Ti2MoAl5 [Pmm2] | HSE06 | lowest q = 0 optical phonon frequency ν_opt (minus sign if imaginary): 170.7 cm^-1
Lu5N3O3 [Pmm2] | HSE06 | theoretical bandgap: 3.3 eV
K3Sm2DyS6 (potassium samarium dysprosium sulfide) [C2/m] | r2SCAN+rVV10 | K 3p orbital occupancy per atom: 6.0 | barycentre of the filled part of the K 3p band referenced to the valence band edge E_v: -12.66 eV | Sm 5d orbital occupancy per atom: 1.8 | Dy 5d orbital occupancy per atom: 1.8 | S 3p orbital occupancy per atom: 4.9 | barycentre of the filled part of the S 3p band referenced to the valence band edge E_v: -1.37 eV
TaCoGa5 [P4/mmm] | r2SCAN | Ga 4p orbital occupancy per atom: 2.1 | occupied Ga 4p band center relative to the Fermi level: -4.78 eV